Simulation summary

According to MACE-MPA-0 (machine-learned potential), Ag4In2SnSb in Pmm2, No. 25 has a unit cell volume (Z = 1) of 179.8 Å³. According to r²SCAN, ZnSn3O7 in Cc has a unit cell volume (44 atoms) of 514.8 Å³. According to PET-OMATPES (a learned potential that was trained on r²SCAN), at its own relaxed structure and not DFT's, alpha-InCl in P213 has a unit cell volume of 1893 Å³, a number of formula units Z of 32 and a volume per atom of 29.58 Å³. According to MACE-MPA-0 (machine-learned potential), Tl2CoSnTe4 in I-42m has a unit cell volume (Z = 2) of 528.9 Å³. According to PBEsol, NiFe in R-3m, No. 166 has a unit cell volume (hexagonal axes) of 64.69 Å³ and a number of formula units Z of 3. According to r²SCAN, Y6ScAl2 in C2/m has a unit cell volume of 504.2 Å³, a number of formula units Z of 2 and a volume per atom of 28.01 Å³. According to PBE, Zr3V2ZnSb3 in P63/mcm, No. 193 has a unit cell volume (Z = 2) of 346.5 Å³. At the r²SCANh level, L12 LuPt3 shows a unit cell volume (4 atoms) of 66.08 Å³. According to PBEsol, Bi2CdS4 in Fd-3m, No. 227 has a unit cell volume of 1476 Å³ and a number of atoms in the cell of 56. According to r²SCAN, LuPaRh2 in P21/c, No. 14 has a unit cell volume (Z = 4) of 324.8 Å³ and a volume per atom of 20.30 Å³. According to MACE-MPA-0 (machine-learned potential), CsRbAgSb in P21/m, No. 11 has a unit cell volume of 327.1 Å³, a number of formula units Z of 2 and a volume per atom of 40.88 Å³. At the PBE+U level, Lu3MnO6 in Cmc21, No. 36 shows a unit cell volume of 499.6 Å³ and a number of formula units Z of 4. According to PBE+D3(BJ), In2SeS in Cm has a unit cell volume of 221.6 Å³ and a number of formula units Z of 2. At the r²SCAN+rVV10 level, CuAu2GeP2 in Cc, No. 9 shows a unit cell volume (Z = 4) of 463.9 Å³ and a volume per atom of 19.33 Å³. At the PBEsol level, W2ZnSe4 in Fd-3m shows a unit cell volume of 1142 Å³, a number of formula units Z of 8 and a volume per atom of 20.40 Å³. According to vdW-DF3-opt2, Hg5ZnS2Te4 in P3m1 has a unit cell volume (12 atoms) of 375.7 Å³. According to PBEsol, In3AlSbAs3 in Amm2 has a unit cell volume of 455.0 Å³, a number of formula units Z of 2 and a volume per atom of 28.44 Å³. At the MACE-MPA-0 (machine-learned potential) level, LiTaO3 in Fd-3m shows a unit cell volume of 1135 Å³ and a number of atoms in the cell of 80. At the r²SCAN level, Zn4MnS5 in Cm shows a unit cell volume of 798.8 Å³, a number of formula units Z of 4 and a volume per atom of 19.97 Å³. At the r²SCAN+U level, RbTiP2O7 in P21/c shows a unit cell volume of 622.6 Å³ and a number of atoms in the cell of 44. At the r²SCAN level, Hf3Zr3In2 in Pmmm, No. 47 shows a unit cell volume (8 atoms) of 175.2 Å³ and a volume per atom of 21.90 Å³. According to r²SCAN, TaW2 in Cmcm, No. 63 has a unit cell volume (Z = 4) of 197.8 Å³. According to rVV10, Cu2CrS4 in I-42m, No. 121 has a unit cell volume of 279.0 Å³ and a number of formula units Z of 2. According to r²SCAN+rVV10, Ta2IrAl3 in P63/mmc has a unit cell volume (Z = 2) of 181.8 Å³.